First-principles data

CdInSbTe [R3m], Mg_In, in the growth limit that most favours this defect | r2SCAN+rVV10 with HSE06 band edges | energy of defect formation with the Fermi level at the gap centre: 0.69 eV
Sr5Mo3O12 [P21/c], double counting: following, bands: r2scan, kelvin: 600 | r2SCAN+DMFT at 600 K | minimum of the magnetic-ion character at the VBM and at the CBM (DMFT, 0 if gapless or if the gap is set by a wide band): 0.00 %
Na2W2O7 [Pmma] | r²SCAN (remark: the magnetic order is undecided) | magnetization M: 0.07 μ_B/atom
Tl2MnSiSe4 [I-42m] | r2SCAN+rVV10 | electric field gradient Vzz at Tl: -6.29 ×10²¹ V/m² | asymmetry parameter of the electric field gradient at Tl: 0.46 | electric field gradient Vzz at Mn: -3.30 ×10²¹ V/m² | asymmetry parameter of the electric field gradient at Mn: 0.00 | magnitude of the Mn quadrupole coupling constant: 26.4 MHz | highest pure quadrupole resonance frequency of manganese: 7.91 MHz
Ta2Mo2O11 [R-3m] | r2SCAN+rVV10 (remark: has imaginary modes) | most negative phonon frequency: -39 cm-1 | maximum phonon wavenumber: 1061 cm-1
Zr4RhPd [P4/mmm] | r²SCAN | cell volume per atom: 19.7 Å3/atom
Co10GaB3(110) surface [Fm-3m] | r²SCAN | specific surface energy: 2.43 J/m^2
Cs2LiSbBr6 [Fm-3m] | r2SCAN+rVV10 | electric field gradient Vzz at Cs: 0.00 ×10²¹ V/m² | electric field gradient Vzz at Li: 0.00 ×10²¹ V/m² | electric field gradient Vzz at Sb: 0.00 ×10²¹ V/m² | electric field gradient Vzz at Br: 25.5 ×10²¹ V/m² | asymmetry parameter of the electric field gradient at Br: 0.00 | magnitude of the Br quadrupole coupling constant: 190 MHz
Bi2Si3O9 [P63/m], CB electrons | r2SCAN + spin-orbit coupling | thermopower at 900 K for a doping level of 1e+18 cm⁻³: -703 μV/K | thermopower at 900 K for a doping level of 1e+19 cm⁻³: -505 μV/K | thermopower at 900 K for a doping level of 1e+20 cm⁻³: -309 μV/K | thermopower at 900 K for a doping level of 1e+21 cm⁻³: -125 μV/K
H interstitial at the B-type CoSi2(111)/Si(111) interface, 1.95×10¹⁴/cm² | HSE06 (remark: the contact is strongly strained; a lone dopant may differ; an idealized interface; the same calculation in r2SCAN failed its lab check) | E_rel of an interstitial in bulk Si vs. the main interface site: 1.44 eV | E_rel of the interface interstitial vs. the main interface site: 0.00 eV | energy of an interstitial in bulk CoSi2 relative to the main interface site: 0.44 eV
Sr3NbSn2O9 [P-3m1], cell parameters taken from Ba3NbSn2O9 | MACE-MPA-0 (machine-learned potential) | lowest optical phonon frequency at Γ (imaginary shown as negative): -115.4 cm-1
HoH3 [P-3c1] | HSE06 | intrinsic electron or hole concentration at room temperature: 1.6e+17 per cm³ | intrinsic electron or hole concentration at 600 K: 2.6e+18 per cm³ | intrinsic electron or hole concentration at 900 K: 8.3e+18 per cm³